First-principles data

Crystal	Symmetry	lab value	Theory	Transverse speed of sound in a polycrystal [km/s]	Elastic Debye temperature [K]
NbTaAl₂O₈	Immm	-	DFT (PBEsol)	4.455	677.9
Ga₈Au₃Ag₃Sr₂	Immm	-	MACE-MPA-0 (machine-learned potential)	1.310	158.1
Ir₄Ta₄Sr₃Ba	I4mm	-	PET-MAD-S 1.6 (machine-learned potential)	1.780	198.0
TaW6Co	P4/mmm	-	DFT (PBEsol)	2.520	338.3
SrBa₃Cl₈	Pm-3m	-	PET-MAD-S 1.6 (machine-learned potential)	1.959	206.4
Zn2SiO4	Pbam	Zn2SiO4 (willemite, R-3): Debye temperature = 815 K (298 K, calorimetric, effective value from heat capacity at room temperature)	DFT (PBEsol)	3.510	560.9
Sc₄AsTe₂Se₂	C2/m	-	PET-OMAD-S (machine-learned potential)	2.718	312.2
BeZn2CdSeTe3	Pm	-	MACE-MPA-0 (machine-learned potential)	1.999	219.3
NiVNb₂	Ama2	-	SevenNet-0 (machine-learned potential)	2.424	328.1
Hg₂CdTe₃	Cmc2₁	-	DFT (PBEsol)	1.368	140.8
HgPdTl₂Cl₆	C2/m	-	DFT (LDA)	1.220	141.6
ZnCuSnSiAs4	I-4	-	PET-OMAD-S (machine-learned potential)	2.148	254.6
Mg2HfTiN4	P2/m	-	DFT (PBEsol)	4.778	718.7
Ag8CuNi	Cmmm	-	EAM (force field)	1.832	242.7
ScInNb2O8	P2	-	DFT (PBEsol)	3.406	499.7
Fe₃Mn	Pm-3m	-	PET-OMAD-S (machine-learned potential)	4.391	674.2